Na5LuMo4O16 [I41/a] | r2SCAN meta-GGA | avg. Bader vol. (Na) 8.8 Å3 | avg. Bader vol. (Lu) 11.5 Å3 | avg. Bader vol. (Mo) 10.2 Å3 | avg. Bader vol. (O) 16.4 Å3